First-principles data

Q: What does r2SCAN give for PtSnS (platinum tin sulfide) (R3)?
A: The magnetic moment is 0.00 μB/formula unit.

Task: estimate the r²SCAN+rVV10 result for HoB₃O₆ (R3̄) (remark: 4f moments left out).
Answer: magnetic moment 0.00 μB/formula unit

Task: estimate the r2SCAN result for Ba₂Ru₂ZnSb₄ (barium ruthenium zinc antimonide) (Cmcm).
Answer: magnetic moment 0.00 μB/formula unit

Q: What does r²SCANh give for LiZnSb (F-43m)?
A: The magnetic moment is 0.00 μB/formula unit.

Task: estimate the PBEsol result for CrOsCo4Al2 (R-3m) (remark: another spin order may be lower).
Answer: magnetic moment 7.58 μB/formula unit

Task: estimate the optB86b-vdW result for MgMnBi (F-43m) (remark: another spin order may be lower).
Answer: magnetic moment 3.71 μB/formula unit

Task: estimate the LDA result for CdMnSe₂ (cadmium manganese selenide) (R3m) (remark: not the ground state).
Answer: magnetic moment 5.0 μB/formula unit

Task: estimate the r2SCAN result for NbPd₆Ag intermetallic (P4/mmm).
Answer: magnetic moment 0.00 μB/formula unit

Q: What does r²SCAN+rVV10 give for Rh₃GaAs₂ (rhodium gallium arsenide) (P2₁/m)?
A: The magnetic moment is 0.00 μB/formula unit.

Q: What does PBE give for Y₂Te₃ (yttrium telluride) (R3̄m)?
A: The magnetic moment is 0.00 μB/formula unit.

Q: What does r2SCAN give for NaYF4 (P1)?
A: The magnetic moment is 0.00 μB/formula unit.

Q: What does PBEsol give for TiCo₂Ge (titanium cobalt germanide) (P4₂/mmc) (remark: another spin order may be lower)?
A: The magnetic moment is 1.48 μB/formula unit.

Task: estimate the PBEsol result for Ti₃Si (titanium silicide) (Fm3̄m) (remark: another spin order may be lower).
Answer: magnetic moment 1.37 μB/formula unit

Q: What does r2SCAN give for Sr₅Cu₂O₈ (strontium copper oxide) (I4/mmm)?
A: The magnetic moment is 0.00 μB/formula unit.

Q: What does LDA give for CoPt2Pd2 (I4mm) (remark: another spin order may be lower)?
A: The magnetic moment is 2.80 μB/formula unit.

Q: What does BEEF-vdW give for SrRuFeGe2 (F222) (remark: another spin order may be lower)?
A: The magnetic moment is 1.89 μB/formula unit.